Calculated properties

We ran the Boltzmann equation for a metal (r2SCAN, scaled by Ziman's formula, with PBEsol's spin-orbit correction) on LuPd3 [Pm-3m] and found that its phonon-limited electrical resistivity at 77 K from the Ziman formula is 1.79 μΩ·cm.